Computed values

Crystal; Space group; System; Theory; Remark; Result
CaTe2; Pa-3; N on Te's site; r2SCAN+rVV10 with HSE06 band edges; -; "no-phonon line energy for electron trapping by the defect in charge state 0 1.74 eV; reorganization energy for electron capture by the q = 0 defect 0.36 eV; mean phonon energy of the q → q − 1 electron-capture transition with q = 0 32 meV; classical barrier for nonradiative electron capture in the 0 charge state 1.31 eV; photoluminescence peak energy for radiative recombination of a conduction-band electron with the defect in charge state 0 1.38 eV; emission FWHM at 300 K for electron capture in charge state 0 0.34 eV"
C-type yttrium oxide; -; Al interstitial (Al_i); HSE06; -; "zero-phonon line energy E_ZPL for capture of a hole by the defect with charge +2 4.25 eV; Franck–Condon shift for hole capture at charge +2 1.10 eV; ⟨ħω⟩ (h⁺ capture, initial q = +2) 52 meV; lower bound on the electron–phonon coupling strength (Huang–Rhys S) for hole capture at defect charge +2 21.1; classical barrier height Eb for nonradiative h⁺ capture at q = +2 2.27 eV; emission peak energy for radiative hole capture in charge state +2 3.15 eV"
Li2CdSiS4; Pmn21; Ag on Cd's site; r2SCAN with HSE06 band edges; further charges may be stable; "no-phonon line energy for electron trapping by the defect in charge state 0 2.54 eV; reorganization energy for electron capture by the q = 0 defect 0.42 eV; mean phonon energy of the q → q − 1 electron-capture transition with q = 0 48 meV; lower bound on the electron–phonon coupling strength (Huang–Rhys S) for electron capture at defect charge 0 8.9; classical barrier for nonradiative electron capture in the 0 charge state 2.64 eV; photoluminescence peak energy for radiative recombination of a conduction-band electron with the defect in charge state 0 2.12 eV"
Na3DyCl6; #14; Mg incorporated on the Dy sublattice (MgDy); r2SCAN+rVV10 with HSE06 band edges; -; "no-phonon line energy for electron trapping by the defect in charge state 0 4.80 eV; reorganization energy for electron capture by the q = 0 defect 1.93 eV; mean phonon energy of the q → q − 1 electron-capture transition with q = 0 28 meV; lower bound on the electron–phonon coupling strength (Huang–Rhys S) for electron capture at defect charge 0 69.7; classical barrier for nonradiative electron capture in the 0 charge state 1.07 eV; photoluminescence peak energy for radiative recombination of a conduction-band electron with the defect in charge state 0 2.87 eV"
low quartz (silica); -; Zn interstitial (Zn_i); r2SCAN with HSE06 band edges; further charges may be stable; "zero-phonon line energy E_ZPL for capture of a hole by the defect with charge +1 4.55 eV; Franck–Condon shift for hole capture at charge +1 2.02 eV; emission peak energy for radiative hole capture in charge state +1 2.53 eV; FWHM at 300 K of the luminescence from hole capture by a centre of charge +1 0.90 eV"
elpasolite Cs2NaScF6; Fm-3m; Na vacancy; r2SCAN with HSE06 band edges; further charges may be stable; "no-phonon line energy for electron trapping by the defect in charge state 0 7.28 eV; reorganization energy for electron capture by the q = 0 defect 1.98 eV; mean phonon energy of the q → q − 1 electron-capture transition with q = 0 33 meV; lower bound on the electron–phonon coupling strength (Huang–Rhys S) for electron capture at defect charge 0 60.1; classical barrier for nonradiative electron capture in the 0 charge state 3.54 eV; photoluminescence peak energy for radiative recombination of a conduction-band electron with the defect in charge state 0 5.30 eV"
Si2Se3S; #8; Fe incorporated on the Si sublattice (FeSi); r2SCAN+rVV10 with HSE06 band edges; further charges may be stable; "no-phonon line energy for electron trapping by the defect in charge state 0 1.82 eV; reorganization energy for electron capture by the q = 0 defect 0.43 eV; mean phonon energy of the q → q − 1 electron-capture transition with q = 0 28 meV; lower bound on the electron–phonon coupling strength (Huang–Rhys S) for electron capture at defect charge 0 15.2; classical barrier for nonradiative electron capture in the 0 charge state 1.13 eV; photoluminescence peak energy for radiative recombination of a conduction-band electron with the defect in charge state 0 1.40 eV"
Ba3As2P4O16; #15; C incorporated on the O sublattice (CO), Wyck. 8f, x/a = 0.16, y/b = 0.43, z/c = 0.34; r2SCAN with HSE06 band edges; -; "zero-phonon line energy E_ZPL for capture of a hole by the defect with charge -1 3.29 eV; Franck–Condon shift for hole capture at charge -1 2.14 eV; ⟨ħω⟩ (h⁺ capture, initial q = -1) 34 meV; lower bound on the electron–phonon coupling strength (Huang–Rhys S) for hole capture at defect charge -1 63.1; classical barrier height Eb for nonradiative h⁺ capture at q = -1 0.15 eV; emission peak energy for radiative hole capture in charge state -1 1.15 eV"
Sr3MgPtO6; #167; vacant Sr site (VSr); r2SCAN with HSE06 band edges; further charges may be stable; "no-phonon line energy for electron trapping by the defect in charge state -1 3.33 eV; reorganization energy for electron capture by the q = -1 defect 0.71 eV; mean phonon energy of the q → q − 1 electron-capture transition with q = -1 68 meV; lower bound on the electron–phonon coupling strength (Huang–Rhys S) for electron capture at defect charge -1 10.5; classical barrier for nonradiative electron capture in the -1 charge state 2.44 eV; photoluminescence peak energy for radiative recombination of a conduction-band electron with the defect in charge state -1 2.62 eV"
Bi3Ga5O12; #230; vacant O site (VO); r2SCAN with HSE06 band edges; further charges may be stable; "zero-phonon line energy E_ZPL for capture of a hole by the defect with charge +1 2.29 eV; Franck–Condon shift for hole capture at charge +1 1.45 eV; ⟨ħω⟩ (h⁺ capture, initial q = +1) 34 meV; lower bound on the electron–phonon coupling strength (Huang–Rhys S) for hole capture at defect charge +1 42.7; classical barrier height Eb for nonradiative h⁺ capture at q = +1 0.12 eV; emission peak energy for radiative hole capture in charge state +1 0.83 eV"
y-yttrium disilicate; -; Al incorporated on the Si sublattice (AlSi), 2e Wyckoff site, (x, y, z) = (0.15, 0.25, 0.57); r2SCAN with HSE06 band edges; further charges may be stable; "no-phonon line energy for electron trapping by the defect in charge state 0 5.45 eV; reorganization energy for electron capture by the q = 0 defect 1.42 eV; mean phonon energy of the q → q − 1 electron-capture transition with q = 0 55 meV; lower bound on the electron–phonon coupling strength (Huang–Rhys S) for electron capture at defect charge 0 26.1; classical barrier for nonradiative electron capture in the 0 charge state 2.84 eV; photoluminescence peak energy for radiative recombination of a conduction-band electron with the defect in charge state 0 4.03 eV"
Cu2MgSiSe2S2; #42; N incorporated on the Se sublattice (NSe); r2SCAN with HSE06 band edges; further charges may be stable; "no-phonon line energy for electron trapping by the defect in charge state 0 1.75 eV; reorganization energy for electron capture by the q = 0 defect 0.17 eV; mean phonon energy of the q → q − 1 electron-capture transition with q = 0 48 meV; classical barrier for nonradiative electron capture in the 0 charge state 3.78 eV; photoluminescence peak energy for radiative recombination of a conduction-band electron with the defect in charge state 0 1.58 eV; emission FWHM at 300 K for electron capture in charge state 0 0.25 eV"
germanium monoxide; #29; Al incorporated on the Ge sublattice (AlGe); r2SCAN+rVV10 with HSE06 band edges; -; "zero-phonon line energy E_ZPL for capture of a hole by the defect with charge -1 1.44 eV; Franck–Condon shift for hole capture at charge -1 1.05 eV; ⟨ħω⟩ (h⁺ capture, initial q = -1) 28 meV; classical barrier height Eb for nonradiative h⁺ capture at q = -1 0.04 eV"
hexagonal lanthanum oxide; -; Hf incorporated on the La sublattice (HfLa); HSE06; -; "no-phonon line energy for electron trapping by the defect in charge state +2 4.61 eV; reorganization energy for electron capture by the q = +2 defect 1.61 eV; mean phonon energy of the q → q − 1 electron-capture transition with q = +2 51 meV; lower bound on the electron–phonon coupling strength (Huang–Rhys S) for electron capture at defect charge +2 31.4; classical barrier for nonradiative electron capture in the +2 charge state 1.40 eV; photoluminescence peak energy for radiative recombination of a conduction-band electron with the defect in charge state +2 3.00 eV"
calcium peroxide; #15; H interstitial (H_i); r2SCAN with HSE06 band edges; further charges may be stable; "no-phonon line energy for electron trapping by the defect in charge state 0 3.58 eV; reorganization energy for electron capture by the q = 0 defect 1.29 eV; mean phonon energy of the q → q − 1 electron-capture transition with q = 0 91 meV; lower bound on the electron–phonon coupling strength (Huang–Rhys S) for electron capture at defect charge 0 14.1; classical barrier for nonradiative electron capture in the 0 charge state 1.02 eV; photoluminescence peak energy for radiative recombination of a conduction-band electron with the defect in charge state 0 2.29 eV"
ZrO2; Pca21; Ag on Zr's site; r2SCAN with HSE06 band edges; -; "zero-phonon line energy E_ZPL for capture of a hole by the defect with charge -3 2.90 eV; Franck–Condon shift for hole capture at charge -3 0.91 eV; ⟨ħω⟩ (h⁺ capture, initial q = -3) 59 meV; lower bound on the electron–phonon coupling strength (Huang–Rhys S) for hole capture at defect charge -3 15.5; emission peak energy for radiative hole capture in charge state -3 1.99 eV"
NaLi3SiO4; #88; Fe incorporated on the Li sublattice (FeLi), Wyck. 16f, x/a = 0.0, y/b = 0.39, z/c = 0.32; r2SCAN with HSE06 band edges; -; "no-phonon line energy for electron trapping by the defect in charge state +2 4.42 eV; reorganization energy for electron capture by the q = +2 defect 1.33 eV; mean phonon energy of the q → q − 1 electron-capture transition with q = +2 77 meV; lower bound on the electron–phonon coupling strength (Huang–Rhys S) for electron capture at defect charge +2 17.3; classical barrier for nonradiative electron capture in the +2 charge state 1.80 eV; photoluminescence peak energy for radiative recombination of a conduction-band electron with the defect in charge state +2 3.09 eV"
chalcopyrite lithium aluminum telluride; -; Mg incorporated on the Al sublattice (MgAl); r2SCAN+rVV10 with HSE06 band edges; further charges may be stable; "no-phonon line energy for electron trapping by the defect in charge state 0 2.53 eV; reorganization energy for electron capture by the q = 0 defect 0.37 eV; mean phonon energy of the q → q − 1 electron-capture transition with q = 0 29 meV; lower bound on the electron–phonon coupling strength (Huang–Rhys S) for electron capture at defect charge 0 12.7; classical barrier for nonradiative electron capture in the 0 charge state 3.14 eV; photoluminescence peak energy for radiative recombination of a conduction-band electron with the defect in charge state 0 2.16 eV"
Al2Sn(BO3)2F2; I41/amd; Sn vacancy; r2SCAN with HSE06 band edges; further charges may be stable; "no-phonon line energy for electron trapping by the defect in charge state -1 2.42 eV; reorganization energy for electron capture by the q = -1 defect 1.69 eV; mean phonon energy of the q → q − 1 electron-capture transition with q = -1 102 meV; lower bound on the electron–phonon coupling strength (Huang–Rhys S) for electron capture at defect charge -1 16.5; classical barrier for nonradiative electron capture in the -1 charge state 0.08 eV"
MgCdZn2Te4; #121; vacant Te site (VTe); r2SCAN+rVV10 with HSE06 band edges; -; "no-phonon line energy for electron trapping by the defect in charge state +2 1.15 eV; classical barrier for nonradiative electron capture in the +2 charge state 0.01 eV"
P2S7; #14; F incorporated on the S sublattice (FS), 4e Wyckoff site, (x, y, z) = (0.45, 0.1, 0.62); r2SCAN+rVV10 with HSE06 band edges; -; "zero-phonon line energy E_ZPL for capture of a hole by the defect with charge -1 1.53 eV; Franck–Condon shift for hole capture at charge -1 0.68 eV; ⟨ħω⟩ (h⁺ capture, initial q = -1) 29 meV; lower bound on the electron–phonon coupling strength (Huang–Rhys S) for hole capture at defect charge -1 23.8; classical barrier height Eb for nonradiative h⁺ capture at q = -1 0.26 eV; emission peak energy for radiative hole capture in charge state -1 0.84 eV"
double perovskite Ba2CaTeO6; -; K incorporated on the Ba sublattice (KBa); r2SCAN with HSE06 band edges; further charges may be stable; "no-phonon line energy for electron trapping by the defect in charge state 0 4.40 eV; reorganization energy for electron capture by the q = 0 defect 1.30 eV; mean phonon energy of the q → q − 1 electron-capture transition with q = 0 54 meV; lower bound on the electron–phonon coupling strength (Huang–Rhys S) for electron capture at defect charge 0 24.0; classical barrier for nonradiative electron capture in the 0 charge state 1.84 eV; photoluminescence peak energy for radiative recombination of a conduction-band electron with the defect in charge state 0 3.10 eV"
Ba2Hf3O8; #12; Al incorporated on the Hf sublattice (AlHf), Wyck. 4h, x/a = 0, y/b = 0.26, z/c = 0.5; r2SCAN with HSE06 band edges; -; "no-phonon line energy for electron trapping by the defect in charge state 0 4.57 eV; reorganization energy for electron capture by the q = 0 defect 1.51 eV; mean phonon energy of the q → q − 1 electron-capture transition with q = 0 47 meV; lower bound on the electron–phonon coupling strength (Huang–Rhys S) for electron capture at defect charge 0 32.5; classical barrier for nonradiative electron capture in the 0 charge state 1.55 eV; photoluminescence peak energy for radiative recombination of a conduction-band electron with the defect in charge state 0 3.06 eV"
Y(CN2)F; #11; H interstitial (H_i); r2SCAN with HSE06 band edges; -; "zero-phonon line energy E_ZPL for capture of a hole by the defect with charge -1 2.32 eV; Franck–Condon shift for hole capture at charge -1 1.60 eV"
Mg2BrCl3; #166; S incorporated on the Cl sublattice (SCl); r2SCAN+rVV10 with HSE06 band edges; -; "no-phonon line energy for electron trapping by the defect in charge state 0 3.95 eV; reorganization energy for electron capture by the q = 0 defect 0.95 eV; mean phonon energy of the q → q − 1 electron-capture transition with q = 0 32 meV; lower bound on the electron–phonon coupling strength (Huang–Rhys S) for electron capture at defect charge 0 29.8; classical barrier for nonradiative electron capture in the 0 charge state 2.38 eV; photoluminescence peak energy for radiative recombination of a conduction-band electron with the defect in charge state 0 3.01 eV"
FeSbS; P21/c; Cl on S's site; r2SCAN with HSE06 band edges; -; "no-phonon line energy for electron trapping by the defect in charge state +1 0.67 eV; reorganization energy for electron capture by the q = +1 defect 0.17 eV; mean phonon energy of the q → q − 1 electron-capture transition with q = +1 35 meV; lower bound on the electron–phonon coupling strength (Huang–Rhys S) for electron capture at defect charge +1 4.8; classical barrier for nonradiative electron capture in the +1 charge state 0.37 eV; photoluminescence peak energy for radiative recombination of a conduction-band electron with the defect in charge state +1 0.50 eV"
AgNiSbS3; #19; Te incorporated on the Sb sublattice (TeSb); r2SCAN with HSE06 band edges; -; "zero-phonon line energy E_ZPL for capture of a hole by the defect with charge 0 0.99 eV; Franck–Condon shift for hole capture at charge 0 0.14 eV; ⟨ħω⟩ (h⁺ capture, initial q = 0) 20 meV; lower bound on the electron–phonon coupling strength (Huang–Rhys S) for hole capture at defect charge 0 6.9; classical barrier height Eb for nonradiative h⁺ capture at q = 0 1.33 eV; emission peak energy for radiative hole capture in charge state 0 0.86 eV"
InTa(PO4)2(SO4); #9; Mg incorporated on the In sublattice (MgIn); r2SCAN with HSE06 band edges; further charges may be stable; "no-phonon line energy for electron trapping by the defect in charge state 0 3.12 eV; reorganization energy for electron capture by the q = 0 defect 1.34 eV; mean phonon energy of the q → q − 1 electron-capture transition with q = 0 92 meV; lower bound on the electron–phonon coupling strength (Huang–Rhys S) for electron capture at defect charge 0 14.5; classical barrier for nonradiative electron capture in the 0 charge state 0.59 eV; photoluminescence peak energy for radiative recombination of a conduction-band electron with the defect in charge state 0 1.78 eV"
LiGaSi2O6 clinopyroxene; #15; P incorporated on the Si sublattice (PSi); r2SCAN with HSE06 band edges; The perfect crystal gains by a distortion that a defect or a carrier set off in another calculation, so it is probably unstable at 0 K, and these numbers are for the undistorted form; "zero-phonon line energy E_ZPL for capture of a hole by the defect with charge 0 5.47 eV; Franck–Condon shift for hole capture at charge 0 2.00 eV; ⟨ħω⟩ (h⁺ capture, initial q = 0) 64 meV; lower bound on the electron–phonon coupling strength (Huang–Rhys S) for hole capture at defect charge 0 31.0; classical barrier height Eb for nonradiative h⁺ capture at q = 0 1.51 eV; emission peak energy for radiative hole capture in charge state 0 3.47 eV"
2H-molybdenum disulfide; #194; In incorporated on the Mo sublattice (InMo); HSE06; further charges may be stable; "no-phonon line energy for electron trapping by the defect in charge state 0 1.00 eV; reorganization energy for electron capture by the q = 0 defect 0.04 eV; photoluminescence peak energy for radiative recombination of a conduction-band electron with the defect in charge state 0 0.96 eV; emission FWHM at 300 K for electron capture in charge state 0 0.11 eV"
CuInGeSe4; I-4; In on Cu's site; r2SCAN+rVV10 with HSE06 band edges; further charges may be stable; "zero-phonon line energy E_ZPL for capture of a hole by the defect with charge 0 1.00 eV; Franck–Condon shift for hole capture at charge 0 0.43 eV; ⟨ħω⟩ (h⁺ capture, initial q = 0) 14 meV; lower bound on the electron–phonon coupling strength (Huang–Rhys S) for hole capture at defect charge 0 30.4; classical barrier height Eb for nonradiative h⁺ capture at q = 0 0.19 eV; emission peak energy for radiative hole capture in charge state 0 0.57 eV"
strontium titanate; #99; native Ti interstitial (Ti_i); r2SCAN with HSE06 band edges; "further charges may be stable; By its imaginary polar vibration the perfect crystal would distort at 0 K, and these numbers are for the undistorted form"; "zero-phonon line energy E_ZPL for capture of a hole by the defect with charge +3 2.55 eV; Franck–Condon shift for hole capture at charge +3 0.63 eV; ⟨ħω⟩ (h⁺ capture, initial q = +3) 63 meV; lower bound on the electron–phonon coupling strength (Huang–Rhys S) for hole capture at defect charge +3 10.0; classical barrier height Eb for nonradiative h⁺ capture at q = +3 1.47 eV; emission peak energy for radiative hole capture in charge state +3 1.92 eV"